According to r²SCAN, RbTl2GaF6 (Fm-3m) has an electronic permittivity of 2.68, a lowest optical vibration at Γ of -91 cm⁻¹ and a highest vibration at Γ, with the longitudinal shift of 555 cm⁻¹.

At the r²SCAN level, cubic Pb2MgTeO6 shows an electronic permittivity of 5.12, a lowest optical vibration at Γ of -105 cm⁻¹ and a highest vibration at Γ, with the longitudinal shift of 769 cm⁻¹.

According to HSE, hexagonal lanthanum hydroxide (P63/m) has an electronic permittivity of 2.99, a lowest optical vibration at Γ of 110 cm⁻¹ and a highest vibration at Γ, with the longitudinal shift of 3870 cm⁻¹.

Experiment gives Al2O3 (phase not stated) an electronic permittivity of 3.1 (from n squared). According to r²SCAN, Al2O3 (Pna21) has an electronic permittivity of 3.03, a lowest optical vibration at Γ of 137 cm⁻¹, a highest vibration at Γ, with the longitudinal shift of 952 cm⁻¹ and a mean frequency of the polar vibrations of 273 cm⁻¹.

At the r²SCAN level, Pb2SnF6 (Aem2) shows an electronic permittivity of 3.34, a lowest optical vibration at Γ of 24 cm⁻¹, a highest vibration at Γ, with the longitudinal shift of 416 cm⁻¹ and a least principal static permittivity of 14.79.

At the r²SCAN level, CuAuH2S2 (P2/c) shows an electronic permittivity of 5.74.

At the r²SCAN level, NbO2(CNO) (C2) shows an electronic permittivity of 4.15.

At the r²SCAN level, sodium tetrafluoroborate (I41/a) shows an electronic permittivity of 1.82, a lowest optical vibration of 102 cm⁻¹, a highest vibration at Γ, with the longitudinal shift of 1174 cm⁻¹ and a frequency of Na in step with its own copies of 154 cm⁻¹.